SOGGA11 gives BaCaCuGe [R3m] a unit cell volume (hexagonal axes) of 442.0 Å³ and a number of formula units Z of 3.